Within r²SCAN+rVV10, Ti3NiN (I4/mcm) is found to have a volumetric mass density of 5.58 g/cc, a ΔE vs. competing phases of 65 meV atom⁻¹, an atomisation energy per atom of 5.92 eV/atom and a total density of states (TDOS) at E_F of 0.83 per eV per atom. Within r²SCAN, HfLi2O6Te (#146) is found to have a volumetric mass density of 6.52 g/cc, a ΔE vs. competing phases of -10 meV atom⁻¹ and an atomisation energy per atom of 5.21 eV/atom. AsBa2CuF2 (#194) was studied in r²SCAN, where its volumetric mass density equals 5.56 g/cc, its ΔE vs. competing phases equals 28 meV atom⁻¹ and its atomisation energy per atom equals 4.62 eV/atom. Fe9NbO16 (Pc) was studied in r²SCAN+U, where its volumetric mass density equals 5.22 g/cc and its ΔE vs. competing phases equals 54 meV atom⁻¹. Within r²SCAN, AgBa2O4Sc (#123) is found to have a volumetric mass density of 5.71 g/cc, a ΔE vs. competing phases of -14 meV atom⁻¹ and an atomisation energy per atom of 5.51 eV/atom. Within GGA-PBE, Na3TaS4 (P-421c) is found to have a volumetric mass density of 3.30 g/cc, a ΔE vs. competing phases of 25 meV atom⁻¹ and an atomisation energy per atom of 4.09 eV/atom. Cd2CsSe3 (#5) was studied in r²SCAN+rVV10, where its volumetric mass density equals 5.01 g/cc, its ΔE vs. competing phases equals 50 meV atom⁻¹ and its atomisation energy per atom equals 2.79 eV/atom. Sr2Re3O12I (P-1) (no spin) was studied in r²SCAN, where its volumetric mass density equals 4.83 g/cc and its atomisation energy per atom equals 5.59 eV/atom. half-Heusler BiPtSc was studied in r²SCAN, where its volumetric mass density equals 10.92 g/cc, its ΔE vs. competing phases equals -169 meV atom⁻¹, its atomisation energy per atom equals 5.06 eV/atom and its total density of states (TDOS) at E_F equals 0.01 per eV per atom. Within r²SCAN, AgAs3Cd3K2 (#129) is found to have a volumetric mass density of 5.36 g/cc, a ΔE vs. competing phases of 40 meV atom⁻¹, an atomisation energy per atom of 2.20 eV/atom and a total density of states (TDOS) at E_F of 0.005 per eV per atom. Ni2SnV (#139) was studied in r²SCAN, where its volumetric mass density equals 8.75 g/cc, its ΔE vs. competing phases equals 79 meV atom⁻¹, its atomisation energy per atom equals 4.44 eV/atom and its total density of states (TDOS) at E_F equals 0.61 per eV per atom. Within GGA-PBE, GdCoO2 (R-3m) is found to have a volumetric mass density of 6.29 g/cc, a ΔE vs. competing phases of 258 meV atom⁻¹ and an atomisation energy per atom of 5.87 eV/atom. InN2Sc (#156) was studied in GGA-PBEsol, where its volumetric mass density equals 5.273 g/cc, its ⟨d_NN⟩ equals 2.111 Å, its unit cell dimension a equals 3.535 Å, its lattice parameter c equals 5.463 Å and its ⟨d⟩ from the Sc site to its 4 NNs equals 2.103 Å. Within r²SCAN+U, MnFeO3 (Pna21) is found to have a volumetric mass density of 5.30 g/cc and a ΔE vs. competing phases of 76 meV atom⁻¹. As measured, MnFeO3 (bixbyite, Ia-3) has a density of 4.945 g/cm³. Within GGA-PBE, B2RuY (#62) is found to have a volumetric mass density of 7.02 g/cc, a ΔE vs. competing phases of -12 meV atom⁻¹, an atomisation energy per atom of 6.46 eV/atom and a total density of states (TDOS) at E_F of 0.70 per eV per atom. NbIrSn (Pnma) was studied in r²SCAN, where its volumetric mass density equals 11.95 g/cc, its ΔE vs. competing phases equals 362 meV atom⁻¹, its atomisation energy per atom equals 5.89 eV/atom and its total density of states (TDOS) at E_F equals 0.31 per eV per atom.